Simulation summary

Calculations on monoclinic Ag2SbInTe4 (space group #5) with PET-OMat-S (machine-learned potential) yield a volume of the conventional unit cell of 586.7 Å³, a number of formula units Z of 2 and a volume per atom of 36.67 Å³.
With GGA-PBEsol, we obtain for C54 titanium disilicide (space group #70) a unit cell volume (Z = 8) of 331.1 Å³.
With r²SCAN, we obtain for monoclinic RhAl3 (space group #15) a cell volume V of 232.4 Å³ and a number of formula units Z of 4.
With r2SCAN+D3(BJ)-ATM, we obtain for C4N5S3 (space group P-1) a conventional cell volume (Z = 2) of 328.3 Å³.
Calculations on tetragonal ZrCuSiAs (space group #129) with PET-OMat-S (machine-learned potential) yield a cell volume (8 atoms) of 130.3 Å³ and a volume per atom of 16.29 Å³.
With DFT-LDA, we obtain for rhombohedral BeGeAs2 (space group #160) a unit-cell volume (hexagonal axes) of 232.8 Å³ and a number of atoms in the cell of 12.
Calculations on orthorhombic LuRuB2 (space group #62) with r²SCAN yield a unit cell volume of 189.8 Å³ and a number of atoms in the cell of 16.
Calculations on tetragonal CaPd2Zn2 (space group #139) with r2SCAN+SOC yield a conventional cell volume of 186.8 Å³ and a number of atoms in the cell of 10.
Calculations on triclinic LuIn3O4F4 (space group #1) with r²SCAN yield a cell volume (12 atoms) of 153.8 Å³.
With HSE, we obtain for hexagonal Ag3Be6O6(BO3) (space group #189) a conventional cell volume (Z = 1) of 171.0 Å³.
Calculations on orthorhombic BaAu2O4 (space group #65) with r2SCAN+rVV10 yield a cell volume (14 atoms) of 239.4 Å³.
With r²SCAN, we obtain for P-copper tungsten sulfide a cell volume V (Z = 1) of 159.5 Å³.
With HISS, we obtain for trigonal BaZnO2 (barium zincate) (space group #152) a unit cell volume (12 atoms) of 199.2 Å³ and a volume per atom of 16.60 Å³.
Calculations on tetragonal Mg2Pt9Ge (space group #123) with r²SCAN yield a volume of the conventional unit cell (12 atoms) of 181.8 Å³ and a volume per atom of 15.15 Å³.
With PET-OMAD-S (machine-learned potential), we obtain for cubic MgCd3 (space group #221) a unit cell volume of 82.57 Å³, a number of formula units Z of 1 and a volume per atom of 20.64 Å³.
With GGA-PBEsol, we obtain for TaTi2C2N (space group P3m1) a unit cell volume (6 atoms) of 60.72 Å³.
With HSE, we obtain for cubic HfCuRhIn (space group #216) a unit cell volume (16 atoms) of 265.8 Å³.
Calculations on tetragonal CsRu2P2 (space group #139) with r²SCAN yield a volume of the unit cell of 229.6 Å³ and a number of atoms in the cell of 10.
Calculations on orthorhombic NbCoSi (space group #62) with r2SCAN+rVV10 yield a unit cell volume of 157.2 Å³ and a number of formula units Z of 4.
Calculations on orthorhombic Ga2Ge2S5 (space group #33) with r²SCAN yield a unit cell volume of 823.7 Å³ and a number of formula units Z of 4.
With r²SCAN, we obtain for trigonal RbK2YV2O8 (space group #164) a unit cell volume of 233.0 Å³, a number of formula units Z of 1 and a volume per atom of 16.64 Å³.
Calculations on rhombohedral ScGaN2 (space group #166) with PET-MAD-S 1.6+D3(BJ) (machine-learned potential) yield a conventional cell volume (hexagonal axes) of 122.7 Å³ and a number of atoms in the cell of 12.
Calculations on cubic Nb3Ag (space group #223) with optB88-vdW yield a cell volume V of 144.1 Å³, a number of formula units Z of 2 and a volume per atom of 18.02 Å³.
With r²SCAN, we obtain for rhombohedral Ti2V3C5 (space group #166) a conventional cell volume (hexagonal axes, Z = 3) of 280.5 Å³ and a volume per atom of 9.350 Å³.